DFT results

At the PBE+D3(BJ) level, Al2SeS (P63mc) shows a unit cell volume of 183.6 Å³ and a number of formula units Z of 2.

According to DFT-r2SCAN, MgBe₈C₃N₂ (P-3m1) has a unit cell volume (Z = 1) of 98.70 Å³.

According to r2SCAN+D4, SbCH₃Cl₂ (P2₁/m) has a unit cell volume of 252.3 Å³, a number of atoms in the cell of 14 and a volume per atom of 18.02 Å³.

According to rigid-ion Morse (force field), Mg₃ZnO₄ (C2/c) has a unit cell volume of 301.0 Å³ and a number of formula units Z of 4.

According to r2SCAN+rVV10, CdZn₃S₄ (I-42m) has a unit cell volume of 330.1 Å³, a number of formula units Z of 2 and a volume per atom of 20.63 Å³.

At the DFT-r2SCAN level, VMo₇PdAu₃ (P2/m) shows a unit cell volume of 380.2 Å³ and a number of atoms in the cell of 24.

According to PBE0-1/3, BeCd₃TeSe₃ (R3m) has a unit cell volume (hexagonal axes, 24 atoms) of 640.7 Å³ and a volume per atom of 26.70 Å³.

At the PBE+U level, Na₂CaCoF₇ (Ima2) shows a unit cell volume (44 atoms) of 662.2 Å³.

At the DFT-PBEsol level, Cs₂PdF₆ (P-3m1) shows a unit cell volume of 165.5 Å³, a number of atoms in the cell of 9 and a volume per atom of 18.39 Å³.

At the DFT-PBE level, MnFePd6 (P4/mmm) shows a unit cell volume (Z = 1) of 118.9 Å³.

At the DFT-r2SCAN level, InAl4Sb5 (Imm2) shows a unit cell volume of 610.0 Å³ and a number of atoms in the cell of 20.

According to DFT-r2SCAN, CuPt-ordered In₂SbAs has a unit cell volume (hexagonal axes) of 381.8 Å³ and a number of formula units Z of 3.

At the PET-OMat-S (machine-learned potential) level, Ti3NiRh2 (P4/mmm) shows a unit cell volume (6 atoms) of 86.95 Å³.

At the PET-MAD-S 1.6+D3(BJ) (machine-learned potential) level, InAl2PAs2 (Imm2) shows a unit cell volume of 280.9 Å³ and a number of atoms in the cell of 12.

At the CHGNet 0.3.0+D3(BJ) (machine-learned potential) level, ZrNBr (Pmmn) shows a unit cell volume (Z = 2) of 129.0 Å³ and a volume per atom of 21.50 Å³.

At the HSE06+D3(BJ) level, 1T-niobium disulphide shows a unit cell volume of 53.12 Å³ and a number of formula units Z of 1.

At the DFT (LDA) level, CdZnSe₂ (P3m1) shows a unit cell volume of 97.20 Å³ and a number of formula units Z of 1.

According to DFT-r2SCAN, Ta₄MoAs₄ (I4/m) has a unit cell volume (Z = 2) of 328.3 Å³ and a volume per atom of 18.24 Å³.

At the DFT-r2SCAN level, ZnCdGa₄O₈ (C2/m) shows a unit cell volume of 302.9 Å³ and a number of formula units Z of 2.

According to SCAN+rVV10, LuSeH (P-6m2) has a unit cell volume (3 atoms) of 45.52 Å³.

According to DFT-HSE06, rock-salt TiC (Fm-3m) has a unit cell volume (Z = 4) of 79.78 Å³.

At the DFT-PBEsol level, TiWC (I-4m2) shows a unit cell volume (Z = 4) of 151.6 Å³.

At the DFT-r2SCAN level, Y₂Pt₆Sn (C2/m) shows a unit cell volume of 340.7 Å³ and a number of atoms in the cell of 18.

At the DFT-HSE06 level, CdPb₄S₅ (I4/mmm) shows a unit cell volume of 516.2 Å³ and a number of atoms in the cell of 20.